Task: estimate the r2SCAN meta-GGA result for Si on La's site next to Zr on La's site in hexagonal La2O3 (P-3m1) (remark: the host may rearrange around Si_La–Zr_La(-2)).
Answer: metastable charge-state transition level (-/2-) referenced to the VBM 4.08 eV

Q: What does HSE06 hybrid DFT give for S on O's site next to interstitial Cu in monoclinic HfO2 (P21/c) (remark: a level of S_O–Cu_i may be missing)?
A: The metastable charge-state transition level (5+/4+) referenced to the VBM is 0.86 eV, the metastable charge-state transition level (5+/4+) under the CBM is 4.82 eV, the metastable charge-state transition level (4+/3+) referenced to the VBM is 1.89 eV, the metastable charge-state transition level (4+/3+) under the CBM is 3.80 eV, the metastable charge-state transition level (3+/2+) referenced to the VBM is 1.13 eV and the metastable charge-state transition level (3+/2+) under the CBM is 4.56 eV.

Task: estimate the HSE06 hybrid DFT result for Al on Si's site next to interstitial H in beta-Si3N4 (P63/m).
Answer: metastable charge-state transition level (0/-) referenced to the VBM 4.87 eV, metastable charge-state transition level (0/-) under the CBM 0.91 eV, metastable charge-state transition level (-/2-) referenced to the VBM 3.17 eV and metastable charge-state transition level (-/2-) under the CBM 2.61 eV

Q: What does r2SCAN meta-GGA give for Mg on Zr's site next to Sr on Zr's site in monoclinic ZrO2 (P21/c)?
A: The metastable charge-state transition level (3-/4-) referenced to the VBM is 1.47 eV.

Task: estimate the r2SCAN meta-GGA result for a vacancy–Si defect pair (V_O–Si_Hf) in ordered Hf₀.₅Zr₀.₅O₂ (Pc) (ordered alloy).
Answer: metastable charge-state transition level (2+/+) referenced to the VBM 3.32 eV and metastable charge-state transition level (+/0) referenced to the VBM 3.44 eV

Q: What does PBE0 give for C on the Al site in alpha-Al₂O₃?
A: The metastable charge-state transition level (-/2-) referenced to the VBM is 6.60 eV.